Crystal; Space group; Theory; Result
β-LiSn; -; PBEsol + SOC; "superconducting gap Δ 0.034 meV; London magnetic penetration depth 50 nm; ξ 3700 nm; phonon-enhanced Sommerfeld coefficient 1.5 mJ/(K² mol of formula units); electronic density of states N(EF) for both spin directions 0.23 per eV per atom; intraband plasma frequency Ωp 4.7 eV"
Ag4CuIn; Amm2; PBEsol; E_f 0.04 eV atom⁻¹